First-principles data

compound; symmetry; system; theory; 365 nm refractive index (RI) of the film; film k at 365 nm
Ba5Ag2Bi; I4/mcm; gap: HSE06, wavelength: 365, period: 100, width: 30, height: 150; r²SCAN, with independent particles; 1.73; 1.94
Sb1 Sc6 Se4; Cmcm; gap: HSE06, wavelength: 365, period: 100, width: 30, height: 150; PBEsol, with independent particles; 2.49; 1.42